Formula  Symmetry  Theory  Result
Zn<sub>5</sub>O<sub>2</sub>(PO<sub>4</sub>)<sub>2</sub>  P2<sub>1</sub>/c  r2SCAN  unit-cell volume (Z = 2) 382.8 Å³; volume per atom 11.26 Å³
Ta<sub>3</sub>VO<sub>8</sub>  Cmmm  PET-OMat-S (machine-learned potential)  unit cell volume 287.7 Å³; number of atoms in the cell 24
Ge<sub>2</sub>Sb<sub>2</sub>Se<sub>2</sub>Te<sub>3</sub>  Cm  MACE-MPA-0 (machine-learned potential)  cell volume V 556.5 Å³; number of formula units Z 2
ScPt5Si  P4/mmm  PET-MAD-S 1.6 (machine-learned potential)  volume of the unit cell (Z = 1) 109.8 Å³
potassium hexaiodotellurate(IV) (K<sub>2</sub>TeI<sub>6</sub>)  I4/m  PET-MAD-S 1.6 (machine-learned potential)  unit cell volume (Z = 2) 771.5 Å³
P4Te3  R-3m  optB88-vdW  cell volume V (hexagonal axes, 21 atoms) 508.0 Å³; volume per atom 24.19 Å³
Ca<sub>2</sub>Bi<sub>2</sub>O<sub>7</sub>  P-1  PET-OMat-S (machine-learned potential)  unit cell volume (22 atoms) 369.8 Å³
C14H10Al2Cl4O4  P-1  rVV10  volume of the unit cell (34 atoms) 440.8 Å³
Mg2HfZr3In6  I4mm  TM  unit-cell volume 515.9 Å³; number of formula units Z 2; volume per atom 21.50 Å³
PdPt2CoGe2  P-6m2  LDA  volume of the conventional unit cell 81.77 Å³; number of formula units Z 1
NaMnCm<sub>3</sub>Ti<sub>3</sub>O<sub>12</sub>  P1  r²SCAN+U  volume of the unit cell (20 atoms) 237.4 Å³
PbScS<sub>3</sub>  R-3  r2SCAN  cell volume V (hexagonal axes) 788.7 Å³; number of atoms in the cell 30
Ti5Cu  Cmmm  SG4  unit cell volume 189.0 Å³; number of formula units Z 2; volume per atom 15.75 Å³
Hf<sub>7</sub>TaC<sub>5</sub>  Cm  PBEsol  unit cell volume 379.9 Å³; number of formula units Z 2; volume per atom 14.61 Å³
CuAl<sub>5</sub>  C2/m  HSE06  volume of the conventional unit cell 186.3 Å³; number of atoms in the cell 12
Cs<sub>3</sub>NaAl<sub>4</sub>O<sub>8</sub>  P-1  r2SCAN  unit cell volume (32 atoms) 567.0 Å³
Pd<sub>5</sub>Mg  C2/m  r2SCAN  volume of the unit cell (Z = 2) 180.9 Å³
Cu<sub>3</sub>InTiS<sub>4</sub>  P2<sub>1</sub>/m  r2SCAN  volume of the conventional unit cell 376.7 Å³; number of atoms in the cell 18
Cd<sub>2</sub>SO  P4/mmm  r2SCAN  unit cell volume 67.08 Å³; number of atoms in the cell 4
Ti2GaN  P63/mmc  HSE06  cell volume V (8 atoms) 102.1 Å³; volume per atom 12.76 Å³
ZnAlSbTe  R3m  r2SCAN  cell volume V (hexagonal axes, Z = 3) 348.6 Å³
La3Cu7Zn2  R-3m  r2SCAN  cell volume V (hexagonal axes) 628.2 Å³; number of formula units Z 3
Na3Au  P63/mcm  PBE  unit cell volume (8 atoms) 254.4 Å³; volume per atom 31.80 Å³
GaAlAsSb  Pmm2  LDA  cell volume (4 atoms) 102.0 Å³
GaInBi<sub>2</sub>  R3m  HSE06  unit cell volume (hexagonal axes) 423.0 Å³; number of atoms in the cell 12
BiTeSe<sub>3</sub>  P1  r²SCAN+rVV10  volume of the conventional unit cell (Z = 2) 319.4 Å³
CdHg3STe3  Amm2  MACE-MPA-0 (machine-learned potential)  volume of the conventional unit cell 547.8 Å³; number of formula units Z 2
zirconium(IV) telluride (ZrTe<sub>2</sub>)  Fd-3m  SevenNet-l3i5 (machine-learned potential)  unit cell volume 1531 Å³; number of formula units Z 16
CaPd5As2  Immm  r2SCAN  unit cell volume (16 atoms) 281.8 Å³
La8Rh3Au3N  R-3m  r2SCAN  unit cell volume (hexagonal axes, 45 atoms) 1285 Å³
LaSr<sub>4</sub>  R-3m  PET-OMAD-S (machine-learned potential)  unit-cell volume (hexagonal axes) 708.4 Å³; number of formula units Z 3; volume per atom 47.23 Å³
Li<sub>2</sub>SrSnSe<sub>4</sub>  I-42m  r2SCAN  unit cell volume (Z = 2) 411.3 Å³